First-principles data

crystal	symmetry	method	remark	net magnetic moment [μB per formula unit]
RbBaLuF₆	P6̄	PBEsol	-	0.00
ScPdAs	F4̄3m	r2SCAN	-	0.00
Ta₃O₄	P3̄1m	r2SCAN	-	0.00
MgInGaTe₄	I4̄	r²SCAN+rVV10	-	0.00
LuV₄Cu₃O₁₂	Im3̄	GAM	another spin order may be lower	2.0
Ti₂Fe₄AlSb	P4/mmm	BEEF-vdW	-	0.00
LuYAl₂O₆	Pmc2₁	r2SCAN	-	0.00
TlCrCl3	Imma	r²SCAN+rVV10	-	4.0
ScNbSi	I4/mmm	r2SCAN	-	0.00
Ti₄PdZn	P4/mmm	r2SCAN	-	0.00
Bi2HgSe4	R-3m	r²SCAN+D4	-	0.00
antifluorite Li₂Se	Fm3̄m	HSE06	-	0.00